Calculated properties

## NbCoPb (space group No. 189)
SevenNet-0 (machine-learned potential) results
unit-cell volume: 154.8 Å³
number of formula units Z: 3
volume per atom: 17.20 Å³